Calculated properties

With HSE, we obtain for Zn2Sn2As3Sb (C2) (-0.8% biaxial strain in the (001) plane) a calculated smallest direct gap of 0.511 eV, an energy relative to the unstrained cell of 1.212 meV/atom and a mean in-plane stress, positive in tension of -0.853 GPa.

With r²SCAN with spin–orbit coupling, we obtain for holes in NaCuSe (P4/nmm) (remark: The undoped crystal's own electrons and holes change the coefficient by 10 μV/K or more up to 10¹⁸ per cm³ at 600 K and up to 10¹⁹ at 900 K, and the second set's often at heavier doping and lower temperature too. Those values, of which some even have their sign reversed, hang on the gap, and on giving electrons and holes the same relaxation time. r2SCAN usually makes a gap too narrow. HSE06 gives these bands a gap of 1.16 eV) a highest power factor over relaxation time (300 K) of 15 ×10¹⁰ W/(m K² s), a highest power factor over relaxation time (600 K) of 39 ×10¹⁰ W/(m K² s) and a highest power factor over relaxation time (900 K) of 59 ×10¹⁰ W/(m K² s).

With r²SCAN, we obtain for Ba3Pd3Sn (Cmcm) an elastic constant (C44) of 16.5 GPa, an elastic constant (C55) of 12.6 GPa and an elastic constant (C66) of 16.3 GPa.

Calculations on AuAsO4 (C2/c) with r²SCAN yield a density of 6.06 g/cm³, an energy above competing phases of -45 meV/atom and a cohesive energy of 3.75 eV/atom.

With r²SCAN+rVV10, we obtain for La4Te3S4 (C2/m) an elastic constant (C46) of 12.0 GPa.

Calculations on S_N substitutional defect at the interface between Pt(311) and GaN(10-10) (2.02×10¹⁴ per cm²) with HSE (remark: a lone dopant may differ; an idealized interface; the same calculation in r2SCAN failed its lab check on Si and Ge) yield an energy relative to the main interface site (in place of N, in the interior of GaN) of 2.74 eV, an energy relative to the main interface site (in place of N, in the third atomic layer of GaN) of 0.94 eV and an energy relative to the main interface site (in place of N, in the first atomic layer of GaN) of 0.00 eV.

Calculations on FrAgCu2Se2 (C2/m) with HSE yield a calculated band gap of 2.70 eV.

With HSE, we obtain for a F_O center in brownmillerite-type Sr2In2O5 (site 8c at 0.02 0.74 0.24) a transition level above valence band (+1/0) of 2.28 eV and a transition level below conduction band (+1/0) of 0.03 eV.

With r²SCAN, we obtain for TaNiCuAl (F-43m) a reflectance (450 nm) of 44 %, a reflectance (550 nm) of 46 %, a reflectance (633 nm) of 43 % and a reflectance (650 nm) of 44 %.

Calculations on the Cmcm ScGe(010)/P-3m1 CaO2H2(0001) interface with r²SCAN+rVV10 (remark: this method failed a lab check: work of separation) yield a work of separation of 0.650 J/m².

Calculations on RbTiSn2Cl8 (P-1) with HSE yield a calculated least direct gap of 2.78 eV and a calculated band gap with spin-orbit coupling of 2.75 eV.

With r²SCAN+rVV10, we obtain for K2SBr6 (Fm-3m) a volume of 29.4 Å³/atom.

With r²SCAN+U, we obtain for PtCrO2 (R-3m) a states at Fermi level with spin-orbit coupling of 0.11 per eV per atom.

With DD-RSH-CAM, we obtain for a Zn_Se center in ZnBe3Se4 (P-43m) a transition level above valence band (-1/-2) of 3.93 eV and a transition level below conduction band (-1/-2) of 0.06 eV.

Calculations on a Sb_Se center in příbramite (copper antimony diselenide) (site 4c at 0.12 0.25 0.32) with r²SCAN+rVV10 with HSE06 band edges yield a transition level above valence band (0/-1) of 0.10 eV and a transition level below conduction band (0/-1) of 1.10 eV.

Calculations on a neutral Nb vacancy in C15 NbCo2 (Fd-3m) (Nb-rich) with r²SCAN yield a unrelaxed formation energy of 2.87 eV and a change of net moment of -0.5 μB.

Calculations on Li2Cd2PAs (R3m) with SevenNet-l3i5 (machine-learned potential) yield a shear modulus (Hill average) of 24.74 GPa, a Young's modulus (Hill average) of 63.82 GPa, an elastic constant C11 of 85.03 GPa, an elastic constant C12 of 34.63 GPa, an elastic constant C13 of 32.23 GPa and an elastic constant C33 of 86.93 GPa.

Calculations on La8AuZn2 (C2/m) with r²SCAN yield an elastic constant (C46) of -2.5 GPa.

With HSE06 with spin–orbit coupling, we obtain for AlSiP (P3m1) a undoped carriers of each sign (900 K) of 4.4e+15 per cm³.

With r²SCAN+U, we obtain for a neutral Vac_Sr center in SrV2(P2O7)2 (P-1) (Sr-rich) a change of net moment of -2 μB.

Calculations on CrIr5 (Cmmm) with r²SCAN yield a resistivity times mean free path along worst axis of 7.69 ×10⁻¹⁶ Ω m² and a spin polarisation of current of 40 %.

Calculations on Mo6B3C (Amm2) with SevenNet-0 (machine-learned potential) yield a lowest optical phonon at the zone centre (negative if imaginary) of -134.4 cm⁻¹.

With r²SCAN, we obtain for wolframite-type ferrous molybdate a calculated band gap of 0.00 eV.

Calculations on Zn2HgSeTe2 (Cm) with r²SCAN yield a mean electron mass of 0.07 m_e.

With r²SCAN with spin–orbit coupling, we obtain for MgAgSb (F-43m) (remark: The undoped crystal's own electrons and holes change the coefficient by 10 μV/K or more up to 10²¹ per cm³ at 300 K, up to 10²¹ at 600 K and up to 10²¹ at 900 K, and the second set's often at heavier doping and lower temperature too. Those values hang on the overlap, and on giving electrons and holes the same relaxation time. r2SCAN can close a real gap. HSE06 gives these bands no gap) a undoped Seebeck coefficient (300 K) of 0 μV/K, a undoped Seebeck coefficient (600 K) of 0 μV/K and a undoped Seebeck coefficient (900 K) of 0 μV/K.

Calculations on Si on Ga's site next to Sn on Ga's site in beta-Ga2O3 (C2/m) with HSE yield a binding energy (positive if they attract) (Si_Ga(+1) + Sn_Ga(+1) → Si_Ga–Sn_Ga(+2)) of -0.30 eV.

With GGA-PBEsol, we obtain for copper(II) sulphide (R3m) a density of states within about 0.2 eV of the Fermi level of 0.773 states/eV per atom.

With r²SCAN with HSE06 band edges, we obtain for a S_i center in HgBeS2 (I-42d) a unpaired electrons (charge +2) of 0.00, a unpaired electrons (charge +1) of 1 and a unpaired electrons (charge 0) of 0.00.

Calculations on PdZnAl4 (I41/amd) with r²SCAN yield an elastic constant (C11) of 150 GPa, an elastic constant (C12) of 75.4 GPa, an elastic constant (C13) of 76.9 GPa, an elastic constant (C33) of 150 GPa, an elastic constant (C44) of 59.1 GPa and an elastic constant (C66) of 60.4 GPa.

With GGA-PBEsol, we obtain for CdS (P63mc) a lowest optical phonon at the zone centre (negative if imaginary) of 29.79 cm⁻¹.

With r²SCAN, we obtain for AgCu2(101) surface (I4/mmm) (10.6 Å film) a work function of 4.39 eV.

With r²SCAN, we obtain for HfNb2C2 (Immm) (remark: metallic, and in good metals electrons carry most of the heat) an electronic thermal conductivity by Wiedemann Franz at 300 K of 43 W/(m K), a bulk over shear modulus of 1.55, a longitudinal sound speed of 6.55 km/s, a transverse sound speed of 3.86 km/s, a mean sound speed of 4.27 km/s, a Debye temperature of 529 K and a minimum lattice thermal conductivity of 1.4 W/(m K).